## GeSnSe (Ge content 62.5%) (Pnma), randomly substituted solid solution
HSE06 results
band gap to the lowest conduction state at the zone centre (Γ): 1.35 eV
Ec(k ≈ (0, 0.43, 0.1)) − E_VBM: 1.45 eV
Ec(k ≈ (0, 0, 0.16)) − E_VBM: 1.46 eV
Ec(k ≈ (0, 0.31, 0.23)) − E_VBM: 1.47 eV
Ec(k ≈ (0, 0.22, 0)) − E_VBM: 1.69 eV

## Cs2RbMg3H9 (R-3m)
PBEsol+D3(BJ) results
remark: doubtful: it includes the strain energy of another functional's geometry
ΔHf: -0.33 eV atom⁻¹

## AuRhO2 (P6_3/mmc), neutral Au self-interstitial, 32-atom cell, chemical potentials of the pure elements
r²SCAN results
ΔEf: 6.10 eV

## CaScHf4Pt4Cu2Sn5Sb (P3m1)
r²SCAN results
volume: 21.3 Å³ per atom

## Ag2SiTe3 (Cc)
r2SCAN+rVV10 results
Pugh ratio (K/G): 3.22
longitudinal speed of sound: 3.04 km s⁻¹
transverse elastic wave velocity vt: 1.43 km s⁻¹
Debye velocity: 1.61 km s⁻¹
Debye temperature: 154 K
κph,min: 0.34 W/m-K

## Fm-3m BaO(100) on Pnma SrSnO3(010)
r2SCAN+rVV10 with HSE06 band edges results
valence-band offset (film minus the substrate): 0.616 eV
conduction-band offset (film minus the substrate): 0.269 eV

## Pd6Cu5Ge (Cmmm)
r²SCAN results
Pd 4d PDOS per atom integrated over occupied states: 9.4
normalized first moment of the occupied Pd 4d projected density of states about EF: -3.17 eV
Cu 3d PDOS per atom integrated over occupied states: 9.8
normalized first moment of the occupied Cu 3d projected density of states about EF: -2.28 eV
Ge 4s PDOS per atom integrated over occupied states: 1.4
normalized first moment of the occupied Ge 4s projected density of states about EF: -9.63 eV

## Y4Rh3Zn (P4/mmm)
r²SCAN results
mean imaginary dielectric constant ε₂ due to interband transitions at wavelengths of 800 to 2500 nm: 29

## RbHg4P2Bi (R-3m)
r2SCAN+SOC results
remark: doubtful: it includes the strain energy of another functional's geometry
ΔHf: -0.09 eV atom⁻¹

## Im-3m W(100) on P-6m2 WC(10-10)
r2SCAN+rVV10 results
work of separation W_sep: 5.87 J/m²
shortest nearest-neighbor distance across the interface: 2.03 Å
work function of the film minus that of the substrate: -1.08 eV

## CsCu3TiS4 (P2_1/m)
r²SCAN results
Cs 5p PDOS per atom integrated over occupied states: 6.0
mean energy of the filled cesium 5p states measured from the valence band edge: -8.36 eV
Cu 3d PDOS per atom integrated over occupied states: 9.7
mean energy of the filled copper 3d states measured from the valence band edge: -2.20 eV
Ti 3d PDOS per atom integrated over occupied states: 2.8
mean energy of the filled titanium 3d states measured from the valence band edge: -2.78 eV

## CaMg2Zn2In2 (R-3m)
r²SCAN results
Vzz(Ca): -0.12 ×10²¹ V/m²
asymmetry parameter of the electric field gradient at Ca: 0.00
magnitude of CQ(Ca): 0.115 MHz
frequency of the uppermost Ca NQR line: 0.025 MHz
Vzz(Mg): -0.28 ×10²¹ V/m²
asymmetry parameter of the electric field gradient at Mg: 0.00

## Zr2CrRh (P4/mmm)
r²SCAN results
Zr 4d PDOS per atom integrated over occupied states: 3.0
normalized first moment of the occupied Zr 4d projected density of states about EF: -2.34 eV
Cr 3d PDOS per atom integrated over occupied states: 5.1
normalized first moment of the occupied Cr 3d projected density of states about EF: -1.77 eV
Rh 4d PDOS per atom integrated over occupied states: 8.3
normalized first moment of the occupied Rh 4d projected density of states about EF: -3.16 eV

## BaLaAgTe2Se (Cmcm)
r2SCAN+rVV10 and r2SCAN results
band center of the strongest IR absorption: 114 1/cm
integrated molar absorption coefficient of the strongest IR band: 251 km/mol
total infrared absorption intensity: 1053 km/mol
highest polar longitudinal optical phonon frequency: 179 1/cm

## ilmenite NiTiO3 (R-3)
HSE06 results
remark: not the ground state
calculated band gap: 4.08 eV

## Sr2TmSbO6(001) surface (P2_1/c), O-terminated, with 2 Sr beneath, from the bulk band edges
HSE06 results
remark: 4f levels left out
surface ionisation energy: 5.35 eV

## K2Ge4O7 (P-3m1)
r²SCAN results
formation energy relative to the convex hull: 0.0 meV/atom
cohesive energy Ec: 4.65 eV atom⁻¹
ρ: 3.79 g/cc

## FeRhO4 (P2_1/c)
r2SCAN+U results
plasma frequency: 1.55 eV
rms band velocity at the Fermi level: 1.85 ×10⁵ m/s
ρ·λ: 41.0 ×10⁻¹⁶ Ω m²
plasma frequency along the direction where it is lowest: 1.29 eV
highest plasma frequency ωp in any direction: 1.89 eV
resistivity scaling figure of merit ρλ for the best axis: 30.4 ×10⁻¹⁶ Ω m²

## AgNiGaF6 (P-31c), at 300 K
r2SCAN+U results
κ-weighted median phonon group velocity for transport along the least conductive direction: 1.2 km s⁻¹
median lifetime of heat-carrying phonons along the direction of lowest thermal conductivity: 4.4 ps

## SrMn2Sb2 (P-3m1)
r2SCAN+rVV10 results
Vzz(Sr): -0.76 ×10²¹ V/m²
asymmetry parameter of the electric field gradient at Sr: 0.00
magnitude of CQ(Sr): 5.58 MHz
frequency of the uppermost Sr NQR line: 0.930 MHz
Vzz(Mn): -1.08 ×10²¹ V/m²
asymmetry parameter of the electric field gradient at Mn: 0.00

## Rh2CdGa (P4/mmm)
r²SCAN results
mean Bader effective charge QB of Rh: -0.53 e
mean Bader effective charge QB of Cd: 0.38 e
mean Bader effective charge QB of Ga: 0.67 e

## Y3TiB8 (P6/mmm)
r²SCAN results
ρ: 4.926 g/cc
avg. NN distance rNN: 2.093 Å
lattice parameter a: 6.486 Å
lattice parameter c: 3.710 Å
average distance d_avg from Y to the 12 nearest atoms: 2.657 Å
average distance d_avg from Ti to the 12 nearest atoms: 2.576 Å

## Ta7Ni18Pd3 (Pmmn)
r²SCAN results
volume: 12.5 Å³ per atom

## Ge/Si(001) heterojunction with Se on an interfacial Ge or Si site, incorporated dose: 1.69x10^14 at/cm2
r²SCAN results
energy on the substitutional site in the interior of Ge relative to the main interface site: 0.14 eV

## TlReF6 (C2/m)
r2SCAN shifted to the HSE06 gap results
calculated offset of the absorption onset above the band gap: 0.07 eV
direct absorption onset at α = 10 μm⁻¹: 2.00 eV
α at 589 nm (direct transitions only): 13 per μm
ideal solar conversion efficiency of a 0.5 micron thick PV cell without phonon-assisted absorption: 8.7 %

## Cu6InSn (Fm-3m)
PET-OMat-S (machine-learned potential) results
softest optical mode frequency at q = 0 (negative if unstable): 71.15 1/cm

## NaPbInCl4 (P21/m)
r2SCAN+rVV10 results
formation energy relative to the convex hull: 120 meV/atom
cohesive energy Ec: 3.14 eV atom⁻¹
ρ: 4.03 g/cc
formation energy per atom including spin-orbit coupling: -1.362 eV atom⁻¹

## Ba6PtZn (P-31c)
r²SCAN results
Zn local moment: 0.07 μ_B

## BaSr2Ag9 (R-3m)
r²SCAN results
average Bader volume of Ba: 27.1 Å3
average Bader volume of Sr: 20.4 Å3
average Bader volume of Ag: 23.5 Å3

## SrAu4In (F-43m)
r²SCAN results
B0: 90 GPa

## galena (PbS) (Fm-3m), (100) surface
r2SCAN+rVV10 results
surface semi-local DFT electron affinity (EA): 3.67 eV
E_vac − E_VBM (semilocal DFT): 4.11 eV
experiment: PbS (Fm-3m): surface electron affinity 4.6 eV (300 K), surface ionisation energy 5 eV (photoemission threshold)

## Sc3Ga2N5 (Immm), (010) surface, 4.4 Å film
LDA results
surface electron affinity (EA): 3.37 eV